Within BLYP, Cu3SbSe4 (Amm2) (remark: doubtful: it includes the strain energy of another functional's geometry) is found to have a ΔE relative to the I-42m configuration of 59.69 meV/atom.